At the r²SCAN+rVV10 level, P<sub>2</sub>Y (P2<sub>1</sub>/c) shows a total spin moment of 0.00 μB/formula unit.

According to HSE, MgFeTi4O10 (Amm2) has a total spin moment of 0.00 μB/formula unit.

At the r²SCAN level, BrLa<sub>5</sub>Sn<sub>3</sub> (P6<sub>3</sub>/mcm) shows a total spin moment of 1.99 μB/formula unit.

According to HSEsol, FeLa<sub>2</sub>S<sub>6</sub>Sn (Fm-3m) (remark: another spin order may be lower) has a total spin moment of 4.24 μB/formula unit.